DFT results

Ti₃Fe₄Al [P4/mmm, tetragonal], Mössbauer hyperfine parameters of 57Fe by DFT-r2SCAN => mean IS (rel. to alpha-iron) -0.16 mm/s